Simulation summary

r²SCAN gives Y3NiZn3Ge2 (space group P-62m) a mean Bader effective charge QB of Y of 1.61 e, a mean Bader effective charge QB of Ni of -1.03 e, a mean Bader effective charge QB of Zn of -0.22 e and a mean Bader effective charge QB of Ge of -1.57 e.

r²SCAN predicts that MnTi2Te4 (space group C2/m, No. 12) has a n(Mn 3d) per atom summed over filled states of 5.4, a DOS-weighted average of E − EF over occupied Mn 3d states of -3.59 eV, a n(Ti 3d) per atom summed over filled states of 2.8, a DOS-weighted average of E − EF over occupied Ti 3d states of -1.92 eV, a n(Te 5s) per atom summed over filled states of 1.8 and a DOS-weighted average of E − EF over occupied Te 5s states of -11.49 eV.

r²SCAN gives Ti2WRh9 (space group P4/mmm, No. 123) a mean Bader effective charge QB of Ti of 1.56 e, a mean Bader effective charge QB of W of 1.15 e and a mean Bader effective charge QB of Rh of -0.47 e.

r²SCAN gives AgZnVO4 (space group I-4, No. 82) a peak center of the strongest Raman line of 851 1/cm, a % of total integrated Raman intensity in the dominant peak of 41, a scattering efficiency of the strongest Raman-active phonon of 980 ×10⁻⁹ per cm per sr, a Raman scattering efficiency dS/dΩ summed over all modes of 2400 ×10⁻⁹ per cm per sr and a Tr(ε∞)/3 of 3.90.